First-principles data

R-3c Al2O3(0001) on Fm-3m Pd(111) by r²SCAN+rVV10 (remark: this method missed its lab check) => static permittivity of the film's bulk crystal along the normal 11.2, electronic permittivity of the film's bulk crystal along the normal 3.08
R-3c Ga2O3(0001) on Pm-3m RuAl(111), which rearranged by r²SCAN+rVV10 (remark: this method missed its lab check) => static permittivity of the film's bulk crystal along the normal 17.9, electronic permittivity of the film's bulk crystal along the normal 3.95
Pnma SrZrO₃(001) on Pm3̄m FeCo(110) by r²SCAN+rVV10 (remark: this method missed its lab check) => static permittivity of the film's bulk crystal along the normal 31.2, electronic permittivity of the film's bulk crystal along the normal 4.29